With r²SCAN+rVV10, we obtain for BaCaCdBi2 intermetallic in Cmc21, No. 36 a conduction-band effective mass along a of 0.12 m0, a m_e* along c of 0.30 m0 and an electron effective mass along the b axis of 0.45 m0.
With DFT (r2SCAN), we obtain for LaScPd2Zn2 intermetallic in P-3m1, No. 164 a mean atoms-in-molecules (AIM) basin volume for La of 23.6 Å³, a mean atoms-in-molecules (AIM) basin volume for Sc of 11.2 Å³, a mean atoms-in-molecules (AIM) basin volume for Pd of 24.6 Å³ and a mean atoms-in-molecules (AIM) basin volume for Zn of 17.4 Å³.
Calculations on bismuth nickel oxide (Bi2NiO6) in Pnnm, No. 58 (evaluated at temperature T = 600 K) with r²SCAN+U yield a phonon frequency below which 50% of the heat is carried of 61 cm-1 and a phonon frequency below which 90% of the heat is carried of 115 cm-1.
Calculations on YZrIr intermetallic in Pnma, No. 62 with DFT (r2SCAN) (remark: metallic, and in good metals electrons carry most of the heat) yield a B/G ratio of 3.44, a longitudinal sound velocity v_L of 4.07 km/s, a transverse sound velocity of 1.86 km/s, a v_m of 2.10 km/s, a θ_Debye of 222 K and a κ_min of 0.55 W/m·K.
Calculations on NiAl3 in Pnma with DFT (r2SCAN) yield a TCR at 300 K of 0.39 % per K, a ρ(77 K) of 1.5 μΩ-cm, a 8 nm wire resistivity at 300 K along the best of three axes of 27 μΩ-cm, a current-weighted electron mean free path at 300 K of 13 nm, a Drude relaxation time at 300 K of 14 fs and an electronic thermal conductivity from the Wiedemann–Franz law at 300 K of 53 W/m·K.
Calculations on a Ni atom occupying an In lattice site (Ni_In) (4-fold site) in indium sulfide (In3S4) in Fd-3m, No. 227 (Ni doping level: 8.33%) with PBEsol+SOC yield a D(E) averaged from about 0.4 eV below to about 0.4 eV above E_F of 0.198 states/eV per atom.
Calculations on a 2D slab of titanium molybdenum sulfide (Ti2Mo3S10) in Cm, No. 8 (1-layer) with r²SCAN+D3(BJ) yield a cleavage energy of 0.47 J/m^2.
Calculations on calcium hafnium tungsten oxide (CaHfWO6) in P-31c, No. 163 with DFT (r2SCAN) yield a mean force-constant self-term for Ca of 98 N/m, a mean force-constant self-term for Hf of 381 N/m, a mean force-constant self-term for W of 623 N/m and a mean force-constant self-term for O of 231 N/m.
With rev-vdW-DF2, we obtain for magnesium cadmium zinc oxide (MgCd2Zn4O7) in R3m, No. 160 (remark: doubtful: it includes the strain energy of another functional's geometry) a ΔH_f of -1.59 eV/atom.
Calculations on ZnGa8 intermetallic in I4/mmm, No. 139 with DFT (r2SCAN) yield a reflectance at 450 nm of 94 %, a reflectance at 550 nm of 93 %, a reflectance at 633 nm of 93 % and a reflectance at 650 nm of 93 %.
Calculations on thallium uranium oxide (Tl6UO12) in R-3, No. 148 with DFT (r2SCAN) yield a calculated band gap of 0.62 eV.
With DFT (r2SCAN), we obtain for Ti2PdAl3 intermetallic in P63/mmc, No. 194 a hyperbolic bandwidth of 0.00 eV and an interband ε_2 averaged over 800–2500 nm of 39.
Calculations on barium lead zirconium oxide (Ba3PbZr2O9) in P-3m1, No. 164 with DFT (r2SCAN) yield a mean atomic volume of 15.1 Å³ per atom.
With r²SCAN with HSE06 band edges, we obtain for a native Ca interstitial (Ca_i) in CaOHCl in P63mc, No. 186 (remark: further charges may be stable) a transition level ε(2+/0) measured from the VBM of 4.39 eV and a transition level ε(2+/0) measured down from the CBM of 2.50 eV.
Calculations on ZnSeO4 in Cmcm, No. 63 with DFT (r2SCAN) yield an energy separation between the two highest valence bands of 0.00 eV.
Calculations on Y12Cu6Al intermetallic in Im-3, No. 204 with DFT (r2SCAN) yield a ΔH_f of -0.20 eV/atom.